DFT results

We ran DFT (r2SCAN) on Cu16Zn7FeSn8Se24S8 [P1, No. 1] (remark: the magnetic order is undecided) and found that its net magnetic moment per formula unit is 4.00 μB.
When Y3Tc3Ga8 [Immm, No. 71] is calculated with DFT (r2SCAN), the total magnetic moment is 0.00 μB/formula unit.
When Zr6CoAl2 [P-62m, No. 189] is calculated with DFT (r2SCAN) (remark: the magnetic order is undecided), the total spin moment is 1.23 μB/formula unit.
We ran r2SCAN+U on CaGaNpCl6 [P-31c] and found that its total magnetic moment per formula unit is 4.00 μB.
We ran rev-vdW-DF2 on ilmenite FeTiO3 and found that its magnetic moment is 4.0 μB/formula unit.
We ran r2SCAN+rVV10 on CaPb3Se4 [Pm-3m, No. 221] and found that its total magnetic moment is 0.00 μB per formula unit.
We ran DFT-PBEsol on Mg2Sc2Co [I4/mmm, No. 139] (remark: other calculations of this phase find no net moment) and found that its total magnetic moment per formula unit is 0.57 μB.
We ran hybrid DFT (HSE06) on LiYSe2 [P3m1, No. 156] and found that its net moment per formula unit is 0.00 μB.